## V₂PdPt (space group Cmmm)
r²SCAN results
bulk modulus: 192 GPa

## YCrW2O8 (space group P2/c)
r²SCAN+U results
bulk modulus: 178 GPa

## Rh₃Ga (space group I4/mmm)
r²SCAN results
bulk modulus: 241 GPa

## Sc₄Pd₇Ge₆ (space group Im3̄m)
r²SCAN results
bulk modulus: 134 GPa

## PbFeO(BO₃) (space group Pnma)
HSE06, Reuss's bound, as under hydrostatic pressure results
bulk modulus: 55 GPa

## C₉H₉BrCuN₅ (space group P1̄)
r²SCAN+rVV10 results
bulk modulus: 20 GPa

## Ta₅Mo₃ (space group Pmm2)
EAM (force field) results
bulk modulus: 216 GPa

## Cu5S4 (space group I-42m)
r²SCAN results
bulk modulus: 90 GPa

## C₁₄H₈N₂O₄ (space group Pc)
r²SCAN+rVV10 results
bulk modulus: 13 GPa

## C₁₈H₃₂MnN₂O₈P₂ (space group P1̄)
r²SCAN+rVV10 results
bulk modulus: 19 GPa

## Ru₂GaGe (space group P4/mmm)
r²SCAN results
bulk modulus: 227 GPa

## Y₂Cu₅Al₅ (space group Pmmm)
r²SCAN results
bulk modulus: 111 GPa